Simulation summary

[r2SCAN] HgZnCd4Te6 (P1): unit cell volume (Z = 1) = 409.0 Å³, volume per atom = 34.08 Å³
[PET-OMat-S (machine-learned potential)] NaBr (Cmcm) (remark: doubtful: it relaxed to a cell whose proportions differ from the given one's by over 8%): unit cell volume (Z = 4) = 244.5 Å³
[r2SCAN] InPt3Mg2Y3 (Amm2): unit cell volume = 385.2 Å³, number of formula units Z = 2
[r2SCAN] Cd2Ca (P6/mmm): unit cell volume = 77.73 Å³, number of atoms in the cell = 3
[r²SCAN+D3] lutetium orthoaluminate (LuAlO3) (R-3c): unit cell volume (hexagonal axes, 30 atoms) = 293.4 Å³
[r2SCAN] V3Au (Pm-3m): unit cell volume (4 atoms) = 57.08 Å³
[r2SCAN] WNbNaB6 (R3m): unit cell volume (hexagonal axes) = 243.5 Å³, number of formula units Z = 3, volume per atom = 9.020 Å³
[r2SCAN] NiLaBN (P4/nmm): unit cell volume = 103.8 Å³, number of atoms in the cell = 8, volume per atom = 12.98 Å³
[r2SCAN] CrTiB2 (Amm2): unit cell volume = 73.84 Å³, number of formula units Z = 2
[HSE06] ordered BeSe0.5S0.5 (Pmc21): unit cell volume (16 atoms) = 250.2 Å³
[PET-MAD-S 1.6 (machine-learned potential)] V3Ta2HfC6 (P4mm): unit cell volume (12 atoms) = 125.0 Å³
[PBEsol] K4ZnPAs (R3m): unit cell volume (hexagonal axes) = 717.1 Å³, number of formula units Z = 3
[SOGGA11] Sc3ZrNi2 (P4/mmm): unit cell volume (Z = 1) = 117.3 Å³
[r²SCAN+D3(BJ)] C6H3I2NSe3 (P-1): unit cell volume (30 atoms) = 546.1 Å³
[r2SCAN] InBiSe2 (R-3m): unit cell volume (hexagonal axes, Z = 3) = 344.5 Å³, volume per atom = 28.71 Å³
[r2SCAN] HfAlLi3O5 (Cm): unit cell volume = 182.0 Å³, number of formula units Z = 2, volume per atom = 9.100 Å³
[r2SCAN] IrCu72Si23 (P-6m2): unit cell volume (96 atoms) = 1120 Å³
[r2SCAN] Al4EuPr3O12 (C2): unit cell volume (40 atoms) = 426.4 Å³
[PBE+D3(BJ)] Bi4Ba8OH2 (I4/mmm): unit cell volume (Z = 2) = 1070 Å³
[HSE06+D3] monoclinic GaTe (C2/m): unit cell volume (Z = 12) = 684.2 Å³
[PBE] hcp elemental iron (P63/mmc) (remark: doubtful): unit cell volume = 20.33 Å³, number of atoms in the cell = 2
[PBEsol] VZrSiGe (Pm): unit cell volume = 126.3 Å³, number of formula units Z = 2
[PET-MAD-S 1.6 (machine-learned potential)] WTiHfN3 (P3m1) (remark: doubtful: it relaxed to a cell whose proportions differ from the given one's by over 8%): unit cell volume = 63.02 Å³, number of atoms in the cell = 6, volume per atom = 10.50 Å³
[PBEsol] CuAg2SiTe4 (I-42m): unit cell volume (Z = 2) = 445.3 Å³, volume per atom = 27.83 Å³
[r²SCAN+rVV10] SnFr2P2 (Ibam): unit cell volume = 761.4 Å³, number of formula units Z = 4, volume per atom = 38.07 Å³
[PBE] Sb4SeSTe4 (Pm): unit cell volume = 329.8 Å³, number of formula units Z = 1
[PBE] Al2In2PSb3 (Pmm2): unit cell volume = 241.7 Å³, number of formula units Z = 1
[HSE06+D3] bismuth selenide bromide (BiSeBr) (P63mc): unit cell volume = 194.7 Å³, number of atoms in the cell = 6
[PBE] Cd4Te3Se (Pm-3m): unit cell volume = 222.2 Å³, number of formula units Z = 1
[MACE-MPA-0 (machine-learned potential)] Pd2RbCs3H8 (P-4): unit cell volume = 335.0 Å³, number of formula units Z = 1
[r2SCAN] MgCo3B2 (P6/mmm): unit cell volume (Z = 1) = 59.46 Å³, volume per atom = 9.910 Å³
[r2SCAN] CuNi2Mg3 (Cmmm): unit cell volume = 170.1 Å³, number of atoms in the cell = 12